Formula	Functional	Remark	Static k value
Ge37As24Sb8Te31 glass	r2SCAN meta-GGA	a learned potential made the glass	26.420
amorphous Ti51Nb32Ta17 oxide	r2SCAN meta-GGA	a learned potential made the glass	26.120
amorphous Si91Mg9 oxide	r2SCAN meta-GGA	a learned potential made the glass	4.372
62SiO2·38MgO glass	r2SCAN meta-GGA	a learned potential made the glass	5.736
Ge26Sb29Te40Se5 glass	r2SCAN meta-GGA	a learned potential made the glass	34.563
amorphous Ge25Te38Se37	r2SCAN meta-GGA	a learned potential made the glass	15.700
Si10Sb30Se60 glass	r2SCAN meta-GGA	a learned potential made the glass	17.705
amorphous Si79Al13Sr8 oxide	r2SCAN meta-GGA	a learned potential made the glass	5.07